formula  symmetry  system  theory  remark  result
La5YAs6  C2/m  (010) surface, 19.3 Å film  vdW-DF3-opt1  -  D(E) averaged from about 0.2 eV below to about 0.2 eV above E_F 0.210 states/eV per atom
YScMn2Si2C  Cm, no. 8  -  r2SCAN meta-GGA  -  magnetic moment 0.0 μ_B/atom
Re6RhPt  P-6m2, no. 187  -  r2SCAN meta-GGA  -  Re 5d partial density of states at the Fermi level per eV per Re atom 0.49; Rh 4d partial density of states at the Fermi level per eV per Rh atom 0.38; Pt 5d partial density of states at the Fermi level per eV per Pt atom 0.18
ScNi2As2  P4/nmm  -  r2SCAN meta-GGA  -  shortest Ni–As bond length 2.26 Å; shortest Sc–As bond length 2.89 Å
Sr2CaInO  P4/mmm, no. 123  -  r2SCAN+rVV10  -  E_f -1.5 eV per atom
manganese dioxide (100) [P42/mnm] on hafnium oxide (100) [P42/nmc]  -  -  r2SCAN+rVV10  -  work of separation W_sep 1.67 J m⁻²; shortest interatomic distance across the interface 1.77 Å; interface dipole potential step ΔV 1.85 eV
Sr2NiRh  R3m, no. 160  -  r2SCAN+rVV10  -  exfoliation energy normalised by in-plane area 39.0 meV/Å^2; exfoliation energy per atom 146 meV atom⁻¹; N(E_F) of the monolayer 0.51 per eV per atom; Φ_monolayer 2.79 eV; single-layer thickness (outermost atoms, center to center) 3.76 Å
WMoSe4  P-6m2, no. 187  Se 3d level, reference: 2H-NbSe2, in space group 194  r2SCAN meta-GGA  -  VBM-referenced binding energy (BE) 54.10 eV; ΔBE 1.00 eV; initial-state core-level shift 0.64 eV; final-state relaxation component of ΔBE 0.37 eV
Y2Ag2US6  C2/m, no. 12  -  r2SCAN meta-GGA  -  U-projected spin moment magnitude from a calculation with spin-orbit coupling 1.78 Bohr magnetons; total spin magnetic moment with spin-orbit coupling 1.89 μB per formula unit
Y12Pd6Bi  Im-3, no. 204  -  r2SCAN meta-GGA  -  Fermi-level DOS including spin-orbit effects 0.53 per eV per atom
glassy Ni5Ta2B3  -  -  r2SCAN meta-GGA  a learned potential made the glass; this method failed its lab check  κ_total(600 K) 8.40 W m⁻¹ K⁻¹
Y6IrS5  C2/m, no. 12  -  r2SCAN meta-GGA  metallic, and in good metals electrons carry most of the heat  κ_el at room temperature from the Wiedemann–Franz relation 6.3 W m⁻¹ K⁻¹; Pugh ratio (K/G) 1.58; speed of sound (longitudinal) 5.09 km s⁻¹; transverse wave speed c_T 2.98 km s⁻¹; Debye-averaged speed of sound 3.30 km s⁻¹; Debye temperature θ_D 351 K; minimum phonon thermal conductivity 0.78 W m⁻¹ K⁻¹